First-principles data

SevenNet-0 (machine-learned potential) run on RuPdNi2B2 (Fmm2) finished: lowest zone-center optical phonon frequency (negative if imaginary) = -100.0 cm^-1
rev-vdW-DF2 run on ordered Sn0.375Si0.625 (#160) finished: lowest zone-center optical phonon frequency (negative if imaginary) = 47.12 cm^-1
MACE-MPA-0 (machine-learned potential) run on LaScNi2Sn2 (#164), +0.75% shear, axes [11-20] and [0001] finished: lowest zone-center optical phonon frequency (negative if imaginary) = 59.79 cm^-1
PET-OMat-S+D3(BJ) (machine-learned potential) run on GaPS2Se2 (#5) finished: lowest zone-center optical phonon frequency (negative if imaginary) = 54.86 cm^-1
DFT-HSE06 run on BaLa2Se3 (#164), +2.4% shear, axes [11-20] and [0001] finished: lowest zone-center optical phonon frequency (negative if imaginary) = 67.46 cm^-1
DFT-r2SCAN run on CaZn7O8 (#156), +1.5% biaxial strain parallel to (10-10) finished: lowest zone-center optical phonon frequency (negative if imaginary) = 84.08 cm^-1, average electronic part of the relative permittivity = 4.178, orientationally averaged refractive index in the long-wavelength limit = 2.044
DFT-HSE06 run on Sc2RuPt (#123), +3% biaxial strain parallel to (100) finished: lowest zone-center optical phonon frequency (negative if imaginary) = 118.5 cm^-1
GFN1-xTB (tight binding) run on ordered W0.5Mo0.5Se2 (#8) (remark: doubtful: it relaxed to a cell whose proportions differ from the given one's by over 8%) finished: lowest zone-center optical phonon frequency (negative if imaginary) = 87.88 cm^-1
DFT-r2SCAN run on ordered Ga0.5Al0.5O (#166), -2.4% strain applied along the [1-100] axis finished: lowest zone-center optical phonon frequency (negative if imaginary) = 120.9 cm^-1
DFT-r2SCAN run on BeCu2Cl4 (#121), at 16 GPa finished: lowest zone-center optical phonon frequency (negative if imaginary) = 46.42 cm^-1
GFN1-xTB (tight binding) run on ordered Sn0.125Ge0.625Si0.25 (#35) finished: lowest zone-center optical phonon frequency (negative if imaginary) = 48.12 cm^-1
DFT-r2SCAN run on Zn2AgInTe4 (#121) finished: lowest zone-center optical phonon frequency (negative if imaginary) = 42.47 cm^-1, lattice thermal conductivity at room temperature, averaged over x, y and z = 4.029 W/m·K, lattice thermal conductivity perpendicular to the c axis at room temperature = 4.136 W/m·K, c-axis κ_lat at room temperature = 3.814 W/m·K, orientation-averaged phonon thermal conductivity at room temperature for isotopically pure material = 4.066 W/m·K
HSE06+D3(BJ) run on ZrTe2S6 (#12), -3% biaxial strain parallel to (001), zero out-of-plane strain finished: lowest zone-center optical phonon frequency (negative if imaginary) = -62.75 cm^-1
DFT-PBEsol run on LiAlSe2 (#122) finished: lowest zone-center optical phonon frequency (negative if imaginary) = 71.97 cm^-1, average electronic part of the relative permittivity = 5.107, orientationally averaged refractive index in the long-wavelength limit = 2.260, extraordinary minus ordinary refractive index = 0.052
PET-OMat-S (machine-learned potential) run on MgZn3Zr4Rh4 (#107), -0.8% strain applied along the [001] axis finished: lowest zone-center optical phonon frequency (negative if imaginary) = 67.40 cm^-1
BEEF-vdW run on NiIn2 (#123) finished: lowest zone-center optical phonon frequency (negative if imaginary) = 64.98 cm^-1
DFT-PBEsol run on HfIr (#123) finished: lowest zone-center optical phonon frequency (negative if imaginary) = 128.7 cm^-1
DFT-PBEsol run on Ba2CuTeO6 (#139) finished: lowest zone-center optical phonon frequency (negative if imaginary) = 65.80 cm^-1
r2SCAN+D3(BJ)-ATM run on Na2YBiO4 (P2/m), at 7.5 GPa finished: lowest zone-center optical phonon frequency (negative if imaginary) = 74.93 cm^-1, average electronic part of the relative permittivity = 4.250, orientationally averaged refractive index in the long-wavelength limit = 2.062
PET-OMat-S+D3(BJ) (machine-learned potential) run on ZnPbP2 (#122), +3% biaxial strain parallel to (001) finished: lowest zone-center optical phonon frequency (negative if imaginary) = 60.28 cm^-1
PET-OMat-S (machine-learned potential) run on W2Ga (I4/mcm) finished: lowest zone-center optical phonon frequency (negative if imaginary) = 81.13 cm^-1
DFT-PBEsol run on CsRbAu2Te2Se4 (C2), +1% uniaxial strain along [100], other dimensions held finished: lowest zone-center optical phonon frequency (negative if imaginary) = 20.31 cm^-1
HISS run on delta-Al3Ni2, -2% strain applied along the [11-20] axis finished: lowest zone-center optical phonon frequency (negative if imaginary) = 212.3 cm^-1
DFT (LDA) run on PbSnTe2 (#160), +1.2% strain applied along the [1-100] axis finished: lowest zone-center optical phonon frequency (negative if imaginary) = 49.36 cm^-1